DFT results

At the r²SCAN level, orthorhombic Rh5Ge2As (Pbam) shows a conventional cell volume of 230.7 Å³, a number of atoms in the cell of 16 and a volume per atom of 14.42 Å³.